Q: What does HSE give for chalcopyrite-type NaPN₂?
A: The theoretical smallest valence-to-conduction band separation at the same k-point is 6.33 eV and the theoretical band gap including spin-orbit coupling is 6.16 eV.

Task: estimate the HSE result for orthorhombic KH₅ (Imm2, no. 44).
Answer: theoretical smallest valence-to-conduction band separation at the same k-point 4.51 eV and theoretical band gap including spin-orbit coupling 4.06 eV

Q: What does r²SCANh give for orthorhombic ZnInAlO₄ (Cmcm, no. 63)?
A: The theoretical smallest valence-to-conduction band separation at the same k-point is 3.34 eV, the theoretical band gap including spin-orbit coupling is 3.17 eV, the theoretical density is 5.63 g/cc and the energy above the lowest-energy combination of other phases is 93 meV per atom.

Task: estimate the HSE result for cubic ZrTe₃O₈ (Ia-3, no. 206).
Answer: theoretical smallest valence-to-conduction band separation at the same k-point 5.08 eV, theoretical band gap including spin-orbit coupling 4.92 eV and theoretical smallest same-k valence-to-conduction gap with SOC 4.92 eV

Q: What does HSE give for triclinic Ca₃Mn₃N₅ (P-1, no. 2)?
A: The theoretical smallest valence-to-conduction band separation at the same k-point is 1.35 eV.

Task: estimate the HSE result for tetragonal europium orthovanadate (I4₁/amd, no. 141).
Answer: theoretical smallest valence-to-conduction band separation at the same k-point 3.43 eV

Q: What does HSE give for triclinic LiCoP₂O₇ (P1, no. 1)?
A: The theoretical smallest valence-to-conduction band separation at the same k-point is 2.99 eV.

Q: What does r²SCAN+rVV10 give for tetragonal niobium tetrafluoride (I4/mmm, no. 139)?
A: The theoretical smallest valence-to-conduction band separation at the same k-point is 1.10 eV and the theoretical band gap including spin-orbit coupling is 0.90 eV.

Task: estimate the HSE result for monoclinic PtSnSe₄ (P2/m, no. 10).
Answer: theoretical smallest valence-to-conduction band separation at the same k-point 1.20 eV, theoretical band gap including spin-orbit coupling 0.87 eV and theoretical smallest same-k valence-to-conduction gap with SOC 1.17 eV

Q: What does HSE give for monoclinic BiTa₃O₉ (P2₁/m, no. 11)?
A: The theoretical smallest valence-to-conduction band separation at the same k-point is 4.29 eV, the theoretical band gap including spin-orbit coupling is 4.04 eV and the theoretical smallest same-k valence-to-conduction gap with SOC is 4.04 eV.

Task: estimate the HSE result for monoclinic Cu₂HgSiSeS₃ (Cm, no. 8).
Answer: theoretical smallest valence-to-conduction band separation at the same k-point 1.39 eV

Task: estimate the HSE result for orthorhombic Rb₃ScAs₂ (Ibam, no. 72).
Answer: theoretical smallest valence-to-conduction band separation at the same k-point 1.27 eV and theoretical band gap including spin-orbit coupling 1.26 eV